First-principles data

| formula | space group | theory | result |
|---|---|---|---|
| BeGeAs₂ | I-42d | HSE06 | unit cell volume (Z = 4) 315.5 Å³ |
| MgBi₂ | R-3m | r2SCAN+rVV10 | volume of the conventional unit cell (hexagonal axes) 1099 Å³; number of formula units Z 12 |
| Ge₂ZrNbO₆ | Pmm2 | PBEsol | cell volume 134.2 Å³; number of atoms in the cell 10; volume per atom 13.42 Å³ |
| VCrH | Cm | PBE | unit-cell volume (Z = 2) 54.14 Å³; volume per atom 9.024 Å³ |
| NbN | P6₃mc | PBEsol | conventional cell volume 51.73 Å³; number of formula units Z 2 |
| La₂OS₂ | Ibam | MACE-MPA-0 (machine-learned potential) | volume of the conventional unit cell (Z = 4) 449.8 Å³ |
| WCu2Pt | P4/mmm | PBEsol | unit cell volume (Z = 1) 54.19 Å³ |
| La2AlInO6 | R-3 | CAM-B3LYP | cell volume (hexagonal axes, 30 atoms) 374.1 Å³ |
| TiMo2N4 | Pnnm | r2SCAN | cell volume V (14 atoms) 146.7 Å³ |
| Nb₂Mn₃Sn | P6₃/mmc | r2SCAN | unit cell volume (12 atoms) 194.6 Å³ |
| CdTiH₃F₃ | Pmmm | PBE | cell volume (8 atoms) 126.6 Å³; volume per atom 15.83 Å³ |
| Zr2CuGe4 | Cmcm | r2SCAN | conventional cell volume (28 atoms) 482.3 Å³ |